compound, space group, method, result
SrBi2O4, C2/m, HSE06+D3, unit cell volume 481.0 Å³; number of formula units Z 4
tetragonal boron thiophosphate, I4̄, DFT-PBEsol, unit cell volume 222.0 Å³; number of atoms in the cell 12; volume per atom 18.50 Å³
cubic KLaO₆Sn₂, Fm3̄m, DFT-r2SCAN, unit cell volume (Z = 4) 531.8 Å³
trigonal As₂GaIn, P3m1, SevenNet-l3i5 (machine-learned potential), unit cell volume 107.1 Å³; number of atoms in the cell 4
hexagonal HfN₂W, P6̄m2, PET-MAD-S 1.6 (machine-learned potential), unit cell volume 42.44 Å³; number of formula units Z 1
monoclinic Se₅Te, C2, r2SCAN+rVV10, unit cell volume (12 atoms) 335.5 Å³
MgZrN2, I-42d, DFT-r2SCAN, unit cell volume (Z = 4) 228.8 Å³; volume per atom 14.30 Å³
cubic CsF₆KNi, F4̄3m, DFT-PBEsol, unit cell volume (36 atoms) 624.7 Å³
BaCaAu2Ag2, P-3m1, SevenNet-l3i5 (machine-learned potential), unit cell volume 160.1 Å³; number of formula units Z 1; volume per atom 26.69 Å³
monoclinic Cu₂Pt₃Ti, P2/m, DFT-HSE06, unit cell volume 83.92 Å³; number of formula units Z 1; volume per atom 13.99 Å³
rhombohedral scandium aluminate, R3c, DFT-r2SCAN, unit cell volume (hexagonal axes) 293.2 Å³; number of formula units Z 6; volume per atom 9.772 Å³
δ-tantalum nitride, Fm3̄m, SOGGA11, unit cell volume 85.13 Å³; number of atoms in the cell 8; volume per atom 10.64 Å³